Simulation summary

According to r²SCAN+U, Ca₂CuTeO₆ (P2₁/c, no. 14) has a nearest-neighbour bond length d(Te–O) of 1.92 Å, a nearest-neighbour bond length d(Cu–O) of 1.94 Å and a nearest-neighbour bond length d(Ca–O) of 2.34 Å.
According to r²SCAN+rVV10, La2InTe (Pmmm) has a number of electrons in occupied 5p states per In atom of 2.1, an In 5p-band center vs. EF (occupied states) of -0.74 eV, a number of electrons in occupied 5s states per Te atom of 1.6, a Te 5s-band center vs. EF (occupied states) of -11.57 eV, a number of electrons in occupied 5p states per Te atom of 4.4 and a Te 5p-band center vs. EF (occupied states) of -3.30 eV.
According to r²SCAN+rVV10 with HSE06 band edges, Fm-3m CaF2(110) on P2/c Lu2WO6(101), fit 3 has a VBO (CaF₂ relative to Lu₂WO₆) of -2.44 eV and a CBO (CaF₂ relative to Lu₂WO₆) of 2.32 eV.
At the HSE06 + SOC level, n-type conduction in RbNaMgP₂O₇ (Cmc2₁, no. 36) shows a 900 K Seebeck coefficient when doped to 1e+18 carriers per cubic centimeter of -561 μV K⁻¹, a 900 K Seebeck coefficient when doped to 1e+19 carriers per cubic centimeter of -364 μV K⁻¹ and a 900 K Seebeck coefficient when doped to 1e+20 carriers per cubic centimeter of -178 μV K⁻¹.
According to DFT-r2SCAN, LaB₂O₄Br (P1̄, no. 2) has an E above hull of 0.0 meV atom⁻¹, an E_coh of 6.50 eV atom⁻¹ and a ρ_calc of 4.46 g/cm^3.
According to r²SCAN+rVV10 with HSE06 band edges, the point defect Hᵢ in Cd₄TeSe₂S (I4̄2m, no. 121) (growth conditions most conducive to defect formation) has a defect formation enthalpy with the Fermi energy at midgap of 1.33 eV.
At the r²SCAN with HSE06 band edges level, the point defect Li_Zn in MgHgZn₂S₄ (I4̄2m, no. 121) (growth conditions most conducive to defect formation) shows a charge-state +1 formation energy (EF at the VB maximum) of 0.91 eV, a charge-state 0 formation energy (EF at the VB maximum) of 1.16 eV and a charge-state -1 formation energy (EF at the VB maximum) of 1.49 eV.
According to DFT-HSE06, the point defect Ge_B in beta-SnB₄O₇ (on the 4b lattice site at 0.12, 0.67, 0.45) has a (1+/1-) level relative to the valence band maximum of 3.04 eV, a (1+/1-) level's depth below the conduction band minimum of 1.75 eV, a (1-/3-) level relative to the valence band maximum of 4.19 eV and a (1-/3-) level's depth below the conduction band minimum of 0.60 eV.
According to DFT-r2SCAN, La₃Co₇B₂ (C2/m, no. 12) has a Drude plasma frequency of 2.44 eV, a square root of the mean-square Fermi velocity of 2.41 ×10⁵ m/s, a resistivity–mean free path product (ρλ) of 21.7 ×10⁻¹⁶ Ω m², a minimum plasma energy ħω_p of 2.21 eV, a maximum Drude plasma frequency of 2.79 eV and a resistivity–mean free path product along the best axis of 18.2 ×10⁻¹⁶ Ω m².
At the DFT-r2SCAN level, a (11-20) film of MoRuGe (about 8 Å thick (on the ordered crystal's own axes), with Pd for the outermost Ru) shows an electronic DOS in a window of about ±0.2 eV centered on the Fermi energy of 0.756 states/eV per atom.
According to r²SCAN+rVV10 with HSE06 band edges, Fd-3m Ge(110) on F-43m AlAs(110) has a VBO (Ge relative to AlAs) of 1.30 eV. When the interface of Ge with AlAs is measured, the valence band offset is 0.95 eV (in size, amorphous Ge deposited on AlAs(110), photoemission).
According to r²SCAN+rVV10, Sc₂BiTe (Pbcm, no. 57) has a main component Vzz of the EFG tensor at Bi of 2.43 ×10²¹ V/m², a bismuth electric field gradient (EFG) asymmetry parameter of 0.65, an absolute value of eQV_zz/h at the bismuth nucleus of 24.8 MHz, a highest pure quadrupole resonance frequency of bismuth of 3.99 MHz, a main component Vzz of the EFG tensor at Te of 1.71 ×10²¹ V/m² and a tellurium electric field gradient (EFG) asymmetry parameter of 0.84.
According to DFT-r2SCAN, Sm₅Si₃C (P6₃/mcm, no. 193) has a main component Vzz of the EFG tensor at Si of 4.01 ×10²¹ V/m², a silicon electric field gradient (EFG) asymmetry parameter of 0.18, a main component Vzz of the EFG tensor at C of -1.26 ×10²¹ V/m² and a carbon electric field gradient (EFG) asymmetry parameter of 0.00.
At the DFT-r2SCAN level, a (111)-oriented surface of L12 Fe₃Pt (Fe₃Pt-terminated, with Fe₃Pt beneath) shows a surface formation energy of 2.09 J m⁻².
According to DFT-r2SCAN, Y₆RhIn₂ (P6̄2m, no. 189) has a main component Vzz of the EFG tensor at Rh of 15.4 ×10²¹ V/m², a rhodium electric field gradient (EFG) asymmetry parameter of 0.00, a main component Vzz of the EFG tensor at In of 17.2 ×10²¹ V/m², an indium electric field gradient (EFG) asymmetry parameter of 0.00, an absolute value of eQV_zz/h at the indium nucleus of 322 MHz and a highest pure quadrupole resonance frequency of indium of 53.6 MHz.
At the DFT-r2SCAN level, Y₂Ni₂Sn (Cmmm, no. 65) shows a shortest Ni–Ni bond length of 2.43 Å, a nearest-neighbour bond length d(Ni–Sn) of 2.75 Å and a nearest-neighbour bond length d(Y–Ni) of 2.84 Å.
According to DFT-r2SCAN, Hf3Ni4Si2 (P-62m) has a real part ε1 of the complex permittivity for 633 nm light of 8.5 and an imaginary part of the relative permittivity at 633 nm of 26.
At the DFT-r2SCAN level, the (0001) surface of FrK2As (P-3m1) shows a valence band maximum below the vacuum level of 1.73 eV.
At the DFT-r2SCAN level, a-Al–Y–Si–O (23.3 at.% Al, 13.8 at.% Y, 2.4 at.% Si and 60.5 at.% O) (remark: a learned potential made the glass) shows a formation energy of -3.359 eV atom⁻¹.
At the DFT-r2SCAN level, V2RuPt (C2/m) shows a main component Vzz of the EFG tensor at V of -3.31 ×10²¹ V/m², a vanadium electric field gradient (EFG) asymmetry parameter of 0.26, an absolute value of eQV_zz/h at the vanadium nucleus of 4.16 MHz, a highest pure quadrupole resonance frequency of vanadium of 0.884 MHz and a main component Vzz of the EFG tensor at Ru of -2.16 ×10²¹ V/m².
At the r²SCAN+rVV10 with HSE06 band edges level, the MgSb₂O₆(100)/BP(110) heterojunction shows a VBO (MgSb₂O₆ relative to BP) of -2.74 eV and a CBO (MgSb₂O₆ relative to BP) of -1.42 eV.
At the G0W0 from r²SCAN level, YPdAg (Cmcm, no. 63) shows a G0W0 quasiparticle lifetime of electrons 2 eV above the Fermi level of 5.3 fs, an inelastic mean free path of electrons at 2 eV from one-shot GW of 2.0 nm, an inelastic mean free path of electrons at 5 eV from one-shot GW of 0.6 nm, a G0W0 hole lifetime at 2 eV of 7.3 fs and a G0W0 hole inelastic mean free path at 2 eV of 3.1 nm.
At the DFT-HSE06 level, Na2ScO6I (R-3) shows a lowest zone-center optical phonon frequency (negative if imaginary) of 70.69 cm⁻¹.
At the r²SCAN+rVV10 with HSE06 band edges level, the point defect C_As in SrMg₂As₂ (P3̄m1, no. 164) (remark: further charges may be stable) shows a (0/1-) level relative to the valence band maximum of 0.51 eV and a (0/1-) level's depth below the conduction band minimum of 1.44 eV.